Computed values

| compound | space group | theory | average bond length from Al to its 4 closest atoms [Å] |
|---|---|---|---|
| Al2BP3 | Imm2 | GGA-PBEsol | 2.348 |